cubic MgInBi [F-43m] / r2SCAN+rVV10 / reflectance (450 nm): 78 % / reflectance (550 nm): 81 % / reflectance (633 nm): 80 % / reflectance (650 nm): 80 %
monoclinic SrAl4O7 [C2/c], substitutional bromine impurity at the oxygen site (site 1 of 4), 1 out of 28 / SevenNet-0 (machine-learned potential) / substitution energy: 4.9 eV